DFT results

r²SCAN+rVV10 run on amorphous aluminum yttrium silicon oxynitride (Y/(Al+Y+Si) = 0.26, Si/(Al+Y+Si) = 0.14, N/(N+O) = 0.32) (remark: a learned potential made the glass) finished: specific heat capacity in the harmonic approximation at 500 K = 0.772 J g⁻¹ K⁻¹, specific heat capacity in the harmonic approximation at 600 K = 0.811 J g⁻¹ K⁻¹
DFT (PBEsol) run on Sb2Ga3BP6 (Pmm2) finished: E_f = 0.00 eV per atom
hybrid DFT (HSE06) run on Mn3OF5 (C2/m) finished: ε∞ = 2.97, refractive index (RI) = 1.72, refractive index anisotropy (Δn) = 0.283, below-bandgap Fresnel reflectance = 0.071, clamped-ion polarisability = 10.6 Å³ per formula unit
r²SCAN+U+rVV10 run on Br8 Cs1 K1 Ti2 (P-1, #2) finished: electron mass 19° off the a-axis = 17 m0, electron m* at 22° relative to [111] = 30 m0
r²SCAN+rVV10 shifted to the HSE06 gap run on Ce1 K3 P2 (Ibam, #72) finished: calculated E_onset − Eg = 0.26 eV, absorption threshold for vertical transitions at α = 10 μm⁻¹ = 3.13 eV, coefficient of direct absorption for 589 nm light = 3.2 per μm, theoretical maximum power conversion efficiency of a 0.5 μm thick solar cell from direct absorption = 18.7 %
MACE-MPA-0+D3(BJ) (machine-learned potential) run on Cd1 S2 Te3 Zn4 (R3m, #160), biaxially strained by +1.6% in the (10-10) plane, cell otherwise fixed finished: lowest optical phonon frequency at Γ (imaginary shown as negative) = 27.51 cm⁻¹
PET-MAD-S 1.6 (machine-learned potential) run on B1 Hg2 Li1 Se4 (I-4, #82) finished: lowest optical phonon frequency at Γ (imaginary shown as negative) = 32.89 cm⁻¹
DFT (r2SCAN) run on Pd4Se (Fdd2) finished: average Bader charge of Pd = 0.01 e, average Bader charge of Se = -0.04 e
DFT (PBEsol) run on In5 Sn3 (P4/mmm, #123), Si incorporated on the In sublattice (site 1 of 3), 1 out of 20 (remark: doubtful) finished: substitution energy = 0.90 eV
DFT (r2SCAN) run on Ac1 H1 Sn1 (Cmcm, #63) finished: E_f = -0.80 eV per atom
DD-RSH-CAM run on Zr3TiO8 (I-42m), O vacancy, site 8i at 0.21 0.21 0.16 (remark: further charges may be stable) finished: (2+/0) level relative to the valence band maximum = 4.66 eV, (2+/0) level's depth below the conduction band minimum = 1.47 eV
DFT (r2SCAN) run on Cu2 S4 Tl2 Zr1 (C2/m, #12) finished: calculated direct band gap = 0.43 eV, calculated energy gap including spin-orbit interaction = 0.43 eV
r²SCAN+U run on Ag1 Bi1 Co1 F6 (P-31c, #163) finished: density of states effective mass for electrons = 1.3 m0, effective DOS Nc (T = 300 K) = 3.8e+19 cm⁻³, CB1–CB2 separation within the CBM spin channel = 0.36 eV, mh = 8.2 m0, hole DOS mass mdh = 8.6 m0, effective density of states in the valence band at room temperature = 6.3e+20 cm⁻³
DFT (r2SCAN) run on CaPtAs (I41md) finished: wavelength at the reflectance minimum = 600 nm, R at the reflectance dip = 38 %
r²SCAN+rVV10 run on tetragonal LaCuOSe(102)/tetragonal CuInSe2(110) stack finished: work of separation W_sep = 0.730 J/m^2, minimum interfacial distance = 2.03 Å, interface dipole barrier = -0.958 eV
DFT (r2SCAN) run on SmAgSi (P-62m) finished: real part of the dielectric function at 633 nm = 9.7, imaginary permittivity ε″ at 633 nm = 18
DFT (r2SCAN) run on Al1 Ge3 Y2 (Pnma, #62) finished: second-order elastic constant C11 = 115 GPa, second-order elastic constant C12 = 63.5 GPa, second-order elastic constant C13 = 47.6 GPa, second-order elastic constant C22 = 134 GPa, second-order elastic constant C23 = 45.0 GPa, second-order elastic constant C33 = 143 GPa
r²SCAN with HSE06 band edges run on alpha-pentalithium aluminate, Ho incorporated on the Li sublattice, Wyckoff site 8c, atomic coordinates 0.17, 0.62, 0.61 (remark: further charges may be stable) finished: ZPL position for hole capture by a center of charge +1 = 5.03 eV, Franck-Condon shift dFC for capture of a hole by a center of charge +1 = 1.66 eV, mean phonon energy Eph for capture of a hole by the +1 charge state = 68 meV, lower limit of the Huang-Rhys parameter for hole capture at q = +1 = 24.5, luminescence peak if a centre of charge +1 captures a hole radiatively = 3.37 eV
r²SCAN+U+rVV10 run on VOBr (Pmmn) finished: magnetic transition temperature (MFA) = 58 K, TCW = -18 K, total magnon bandwidth W_mag = 19 meV, max. magnon speed = 9.3 km/s
DFT (r2SCAN) run on In1 Pd6 Pt2 (Immm, #71) finished: bulk modulus K = 193 GPa
optPBE-vdW run on Ag1 Cu1 Mg1 Se4 Si1 (I-4, #82) finished: direction-averaged hole mass mh (harmonic mean) = 0.291 m0, median optical transition energy E_med = 4.295 eV
r²SCAN+rVV10 run on Nb1 Pd2 Te3 (P2_1/m, #11) finished: wavelength at the reflectance minimum = 720 nm, R at the reflectance dip = 41 %
DFT (r2SCAN) run on WO3 (P212121) finished: Kurtz–Perry effective second-harmonic generation coefficient dKP = 0.25 pm/V, max. d_SHG (all polarizations parallel) = 0.34 pm/V, Miller's rule coefficient Δ = 0.003 pm/V
DFT (LDA) run on Hf1 Mn4 Nb5 Ru2 (Imm2, #44), middle impurity pair finished: electronic density of states near the Fermi level (within about 0.4 eV) = 0.725 states/eV per atom
r²SCAN+SOC run on As2 Ca2 Mg2 O1 (I4/mmm, #139), mobile holes (h⁺) finished: S at carrier concentration 1e+18 cm⁻³ and T = 300 K = 506 μV K⁻¹, S at carrier concentration 1e+19 cm⁻³ and T = 300 K = 313 μV K⁻¹, S at carrier concentration 1e+20 cm⁻³ and T = 300 K = 151 μV K⁻¹, S at carrier concentration 1e+21 cm⁻³ and T = 300 K = 65 μV K⁻¹
DFT (r2SCAN) run on Mg4TiIn5 (P4/mmm) finished: Vzz(Ti) = -2.37 ×10²¹ V/m², Ti-site field-gradient asymmetry parameter = 0.04, Ti NQCC (absolute value) = 14.1 MHz, maximum titanium nuclear quadrupole resonance (NQR) frequency = 3.03 MHz
r²SCAN+rVV10 with HSE06 band edges run on cubic KI(110) on hexagonal SrCuAs(10-10) finished: valence band offset (KI relative to SrCuAs) = -3.53 eV, conduction band offset (KI relative to SrCuAs) = 0.653 eV
r²SCAN+SOC run on double perovskite LiLa2TaO6, mobile holes (h⁺) finished: peak thermoelectric power factor per relaxation time at room temperature = 19 ×10¹⁰ W/(m K² s), peak thermoelectric power factor per relaxation time at 600 K = 18 ×10¹⁰ W/(m K² s), peak thermoelectric power factor per relaxation time at 900 K = 17 ×10¹⁰ W/(m K² s)
r²SCAN+SOC run on Al1 As3 Sr3 (Cmce, #64), CB electrons finished: peak thermoelectric power factor per relaxation time at room temperature = 3.9 ×10¹⁰ W/(m K² s), peak thermoelectric power factor per relaxation time at 600 K = 12 ×10¹⁰ W/(m K² s), peak thermoelectric power factor per relaxation time at 900 K = 21 ×10¹⁰ W/(m K² s)
r²SCAN+SOC run on Ga1 Sn1 Sr1 (P6_3/mmc, #194) (remark: The undoped crystal's own electrons and holes change the coefficient by 10 μV/K or more up to 10²¹ per cm³ at 300 K, up to 10²¹ at 600 K and up to 10²¹ at 900 K, and the second set's often at heavier doping and lower temperature too. Those values, of which some even have their sign reversed, hang on the overlap, and on giving electrons and holes the same relaxation time. r2SCAN can close a real gap. HSE06 gives these bands no gap) finished: S_undoped(300 K) = -10 μV K⁻¹, S_undoped(600 K) = -24 μV K⁻¹, S_undoped(900 K) = -35 μV K⁻¹
DFT (r2SCAN) run on Y2ReO5 (I4/m) finished: first-neighbor distance r(Re–O) = 1.91 Å, first-neighbor distance r(Y–O) = 2.27 Å
DFT (PBEsol) run on Mg1 Pb3 S3 Se1 (R3m, #160) finished: lowest optical phonon frequency at Γ (imaginary shown as negative) = 40.76 cm⁻¹